DFT results

r2SCAN gives YSc12Al3 [P4/mmm] an Y-4d N(EF) per eV per Y atom of 1.12, a Sc-3d N(EF) per eV per Sc atom of 0.90 and an Al-3p N(EF) per eV per Al atom of 0.19.

r²SCAN+U+rVV10 predicts that monoclinic MnIBr2 [Cm, No. 8] has a Mn-3d N(EF) per eV per Mn atom of 0.37, an I-5p N(EF) per eV per I atom of 0.79 and a Br-4p N(EF) per eV per Br atom of 0.51.

r2SCAN predicts that hexagonal SrNi6Si4 [P-6m2, No. 187] has a Sr-4d N(EF) per eV per Sr atom of 0.42, a Ni-3d N(EF) per eV per Ni atom of 0.47 and a Si-3p N(EF) per eV per Si atom of 0.28.

r2SCAN gives orthorhombic SmOs2B2 [Fddd, No. 70] a Sm-5d N(EF) per eV per Sm atom of 0.18, an Os-5d N(EF) per eV per Os atom of 0.53 and a B-2p N(EF) per eV per B atom of 0.093.

r2SCAN gives rhombohedral Ca2Ag2Zn15 [R-3m, No. 166] a Ca-3d N(EF) per eV per Ca atom of 0.65, an Ag-4d N(EF) per eV per Ag atom of 0.040 and a Zn-3d N(EF) per eV per Zn atom of 0.008.

r2SCAN gives orthorhombic RhCu5Al6 [Cmmm, No. 65] a Rh-4d N(EF) per eV per Rh atom of 0.19, a Cu-3d N(EF) per eV per Cu atom of 0.049 and an Al-3p N(EF) per eV per Al atom of 0.16.

r2SCAN predicts that cubic LaSc7 [Fm-3m, No. 225] has a La-5d N(EF) per eV per La atom of 0.79, a La-4f N(EF) per eV per La atom of 0.28 and a Sc-3d N(EF) per eV per Sc atom of 1.28.

r2SCAN predicts that Zr3InB [Pm-3m] has a Zr-4d N(EF) per eV per Zr atom of 0.85, an In-5s N(EF) per eV per In atom of 0.00, an In-5p N(EF) per eV per In atom of 0.015 and a B-2p N(EF) per eV per B atom of 0.088.